Computed values

Eu2OsRe3 (P63/mmc)
functional: PBE+U
remark: another spin order may be lower
total spin moment: 13.91 μB per formula unit

Ti2CrFe (Fm-3m)
functional: r2SCAN
remark: doubtful
magnetic moment per formula unit: 1.86 μB

MoO15TaTcW2 (R3c)
functional: r2SCAN
total spin moment: 0.00 μB/formula unit

spinel CdFe2O4
functional: HSEsol
remark: in its own antiferromagnetic order
net moment: 0.00 μB per formula unit

Zr2Ti3SiSb3 (P63/mcm)
functional: r2SCAN+rVV10
magnetic moment per formula unit: 0.00 μB

PICl6 (P-421m)
functional: r2SCAN+D4
magnetic moment: 0.00 μB per formula unit

CsYZnSe3 (Cmcm)
functional: PBE
magnetic moment: 0.00 μB/formula unit

CoPb3S4 (Cmmm)
functional: PBEsol
remark: not the ground state
net moment per formula unit: 2.72 μB